{"compound": "Cu2CdSnSeS3", "space_group": "Cm", "system": "(20-1) surface, ending in CdSnS2 over Cu2SeS and, on the other side, ending in Cu2SeS over CdSnS2", "method": "DFT-r2SCAN", "averaged surface energy E_surf [J/m²]": 0.50, "half the trace of the mean surface stress tensor (tensile positive) [N/m]": 0.5}
{"compound": "MgZnSe2 (01-18) surface", "space_group": "R3m", "system": "top layer MgZnSe2, then MgZnSe2", "method": "r²SCAN+rVV10", "averaged surface energy E_surf [J/m²]": 0.57, "half the trace of the mean surface stress tensor (tensile positive) [N/m]": 0.3}